DFT results

Crystal	Symmetry	Functional	Remark	Result
Au3Mn2	I4/mmm, no. 139	rSCAN	other calculations of this phase find no net moment	total magnetic moment 8.60 μB/formula unit
FeHfGe	Pnma, no. 62	DFT (r2SCAN)	-	magnetic moment 2.06 μB per formula unit
Nb4RbO5F	P4/mmm, no. 123	DFT (r2SCAN)	-	total spin moment per formula unit 0.00 μB
CdInO4B	Pnma, no. 62	DFT (r2SCAN)	-	total magnetic moment 0.00 μB/formula unit
alpha-PbO2-type magnesium hydride	-	r2SCAN+rVV10	-	magnetic moment 0.00 μB per formula unit
CuMo3O10·H2O	Pnma	r2SCAN+U	-	magnetic moment per formula unit 0.00 μB
La2CuO4	Cmce	r2SCAN+U	-	total spin moment 0.00 μB/formula unit
Sn2BiO6	P42/mnm, no. 136	r2SCAN+rVV10	-	magnetic moment 0.00 μB/formula unit
ZnP2O6 (zinc metaphosphate)	I-42m, no. 121	DFT (r2SCAN)	-	net moment per formula unit 0.00 μB
PdCo2Fe	P4/mmm, no. 123	DFT (LDA)	-	net moment 6.01 μB per formula unit
VSn3Se8	P-3m1	DFT (LDA)	another spin order may be lower	total spin moment per formula unit 1.03 μB
KCrVO4	Pmmn	DFT (r2SCAN)	-	magnetic moment per formula unit 0.00 μB
Rh5NaP3	Pnma, no. 62	DFT (r2SCAN)	-	net magnetic moment 0.00 μB/formula unit
Ag3Sb4Te8	R-3m, no. 166	r2SCAN+rVV10	-	magnetic moment 0.00 μB/formula unit
LiCu2P2	I4/mmm	r2SCAN+rVV10	-	total magnetic moment per formula unit 0.00 μB
Mg2Cs3F7	I4/mmm, no. 139	hybrid DFT (HSE06)	-	total spin moment 0.00 μB per formula unit